{"formula": "thallium calcium telluride (Tl2CaTe2)", "sg": "R-3m", "case": "temperature: 600, bands: hse06, carriers: holes, doping: 19", "xc": "AMSET without the carriers' screening of phonons (r²SCAN's bands fitted to HSE06's, with spin-orbit coupling)", "p-type carrier mobility at 600 K computed with AMSET [cm2/V·s]": 41, "AMSET hole mobility along the second-best axis at 600 K [cm2/V·s]": 44, "Fröhlich scattering fraction for holes in the impurity-free crystal at 600 K [%]": 99, "hole POP scattering rate at 600 K (undoped crystal) [per ps]": 153.4, "hole mobility at p = 10¹⁹ cm⁻³ and 600 K (AMSET) [cm2/V·s]": 38, "σ (p = 10¹⁹ cm⁻³, 600 K, AMSET) [S/cm]": 61}
{"formula": "stannite Cu2SiTe4Zn", "case": "temperature: 600, bands: hse06, carriers: holes, doping: 19", "xc": "AMSET without the carriers' screening of phonons (r²SCAN's bands fitted to HSE06's, with spin-orbit coupling)", "p-type carrier mobility at 600 K computed with AMSET [cm2/V·s]": 122, "AMSET hole mobility along the second-best axis at 600 K [cm2/V·s]": 118, "Fröhlich scattering fraction for holes in the impurity-free crystal at 600 K [%]": 91, "hole POP scattering rate at 600 K (undoped crystal) [per ps]": 29.1, "hole mobility at p = 10¹⁹ cm⁻³ and 600 K (AMSET) [cm2/V·s]": 87, "σ (p = 10¹⁹ cm⁻³, 600 K, AMSET) [S/cm]": 139}